r2SCAN with independent particles and HSE06's gap, at 589 nm predicts that rhombohedral lanthanum aluminate has a birefringence at 589 nm (if below the direct band gap) of 0.017 and a refractive index n at 589 nm (below the direct band gap) of 2.05.